DFT results

Q: What does r²SCAN+rVV10 give for MnAu2(CN)8·8H2O [P-1, #2]?
A: The convex hull distance ΔE_hull is 299 meV atom⁻¹, the atomization energy per atom is 4.37 eV atom⁻¹, the theoretical density is 2.57 g/cm3 and the formation energy with SOC is -0.395 eV atom⁻¹.

Q: What does r²SCAN+U+rVV10 give for Rb2MoIBr5 [I4mm]?
A: The convex hull distance ΔE_hull is 65 meV atom⁻¹, the theoretical density is 4.36 g/cm3 and the formation energy with SOC is -1.248 eV atom⁻¹.

Q: What does r²SCAN give for KDy(SeO4)2 [P-3, #147] (remark: 4f levels left out)?
A: The convex hull distance ΔE_hull is 34 meV atom⁻¹ and the theoretical density is 4.00 g/cm3.

Q: What does r²SCAN give for NaY2RuO6 [P21/c, #14]?
A: The convex hull distance ΔE_hull is 12 meV atom⁻¹, the atomization energy per atom is 5.92 eV atom⁻¹ and the theoretical density is 5.45 g/cm3.

Task: estimate the r²SCAN result for RbCuAl(PO4)2 [P21/c, #14].
Answer: convex hull distance ΔE_hull 0.0 meV atom⁻¹, atomization energy per atom 5.32 eV atom⁻¹ and theoretical density 3.69 g/cm3

Q: What does r²SCAN give for Th4Cm3O14 [C2/m, #12]?
A: The convex hull distance ΔE_hull is 21 meV atom⁻¹, the atomization energy per atom is 7.24 eV atom⁻¹, the theoretical density is 10.68 g/cm3, the total magnetization is 0.00 μB per formula unit and the formation energy with SOC is -3.695 eV atom⁻¹.

Task: estimate the r²SCAN+rVV10 result for CsCuInCl6 [C2, #5].
Answer: convex hull distance ΔE_hull 51 meV atom⁻¹, atomization energy per atom 3.15 eV atom⁻¹ and theoretical density 3.15 g/cm3

Task: estimate the r²SCAN+rVV10 result for Na3LaSc2Se6 [C2/m].
Answer: convex hull distance ΔE_hull 24 meV atom⁻¹, atomization energy per atom 4.57 eV atom⁻¹ and theoretical density 4.36 g/cm3